First-principles data

La4Al13 (C2/m, monoclinic) by r2SCAN => elastic constant (C11) 136 GPa, elastic constant (C12) 38.4 GPa, elastic constant (C13) 31.4 GPa, elastic constant (C22) 134 GPa, elastic constant (C23) 44.8 GPa, elastic constant (C33) 103 GPa